First-principles data

YGaAlN3 (Cm) by DFT (PBEsol) -> volume of the unit cell (Z = 4) 305.4 Å³
Ra7Ba25O32 (Pm-3m) by DFT (r2SCAN) -> cell volume 1396 Å³, number of atoms in the cell 64, volume per atom 21.81 Å³
Ba2LaTaO6 (R-3) by DFT (PBEsol) -> cell volume V (hexagonal axes) 479.4 Å³, number of formula units Z 3
C14H7N4O12Rb (P-1) by r2SCAN+rVV10 -> unit cell volume (76 atoms) 846.6 Å³
C16H13BrFN3O2S (P-1) by r2SCAN+rVV10 -> cell volume V 800.7 Å³, number of atoms in the cell 74
MoRuNi2 (Pmm2) by revTPSS -> unit-cell volume 49.32 Å³, number of formula units Z 1, volume per atom 12.33 Å³
Hf2Ge2SeS (P4mm) by rev-vdW-DF2 -> unit cell volume 110.1 Å³, number of formula units Z 1
Lu3NiGa2Zn3 (P-62m) by PET-OMat-S (machine-learned potential) -> unit cell volume 165.5 Å³, number of atoms in the cell 9, volume per atom 18.39 Å³
AgCuAl2Te4 (I-4) by DFT (PBEsol) -> volume of the unit cell 452.9 Å³, number of formula units Z 2
Cs2ZnCl4 (P2_1/m) by DFT (PBEsol) -> conventional cell volume 460.2 Å³, number of formula units Z 2, volume per atom 32.87 Å³
cubic NiP2 (Pa-3) by PET-OMAD-S (machine-learned potential) -> unit-cell volume 157.5 Å³, number of formula units Z 4
La2TiO5 (C2/m) by DFT (r2SCAN) -> volume of the unit cell 480.3 Å³, number of formula units Z 4, volume per atom 15.01 Å³
ordered Ca2In0.5Ga2.5Si (Imm2) by hybrid DFT (HSE06) -> unit cell volume 563.8 Å³, number of atoms in the cell 24, volume per atom 23.49 Å³
V5MoSi2 (P-4m2) by r2SCAN+SOC -> unit cell volume 104.6 Å³, number of atoms in the cell 8
HfSi2GeO8 (Cmm2) by hybrid DFT (HSE06) -> cell volume V 223.0 Å³, number of atoms in the cell 24
LaYPS (R3m) by optB88-vdW -> conventional cell volume (hexagonal axes, 12 atoms) 290.0 Å³